Calculated properties

amorphous MgAl2O4, interstitial Ag, mean over sites | HSE06 hybrid DFT (remark: this method failed its lab check; a learned potential made the glass) | (-/+) transition level above the valence band: 4.09 eV | (-/+) transition level below the conduction band: 1.08 eV
SrMg2S3 [P-3m1], S vacancy, site 1b at 0 0 0.5 | HSE06 hybrid DFT (remark: further charges may be stable) | (+/2+) double donor level above the valence band: 2.33 eV | (+/2+) double donor level below the conduction band: 1.20 eV | (0/+) donor level above the valence band: 2.68 eV | (0/+) donor level below the conduction band: 0.86 eV
Na5Pr4Si4O16F [I-4], F vacancy | DD-RSH-CAM (remark: 4f levels left out) | (0/+) donor level above the valence band: 6.30 eV | (0/+) donor level below the conduction band: 2.04 eV | (-/0) acceptor level above the valence band: 7.11 eV | (-/0) acceptor level below the conduction band: 1.23 eV
wurtzite aluminum nitride [No. 186], Sc_Al–Zr_Al | r2SCAN meta-GGA | (0/+) donor level above the valence band: 3.76 eV | (-/0) acceptor level above the valence band: 4.21 eV
InGaZnO4 [P2/m], Ga vacancy, an ordered alloy | PBE0 (remark: the host may rearrange around v_Ga(0); v_Ga can rearrange into a lower defect) | (3-/0) transition level above the valence band: 2.03 eV
A-type Dy2O3, Fe atom occupying a Dy lattice site | HSE06 hybrid DFT (remark: 4f levels left out) | (0/+) donor level above the valence band: 0.33 eV | (0/+) donor level below the conduction band: 5.42 eV | (-/0) acceptor level above the valence band: 2.53 eV | (-/0) acceptor level below the conduction band: 3.22 eV | (2-/-) double acceptor level above the valence band: 5.07 eV | (2-/-) double acceptor level below the conduction band: 0.68 eV
m-hafnia, Ca_Hf–N_O | r2SCAN meta-GGA (remark: the host may rearrange around Ca_Hf–N_O(+4); Ca_Hf–N_O(+4) may not be converged) | (3+/4+) transition level above the valence band: -0.24 eV
rhombohedral yttrium oxyfluoride, C_O center | r2SCAN with HSE06 band edges (remark: further charges may be stable) | (2+/4+) transition level above the valence band: 2.66 eV | (2+/4+) transition level below the conduction band: 3.99 eV | (+/2+) double donor level above the valence band: 3.26 eV | (+/2+) double donor level below the conduction band: 3.38 eV | (0/+) donor level above the valence band: 3.43 eV | (0/+) donor level below the conduction band: 3.22 eV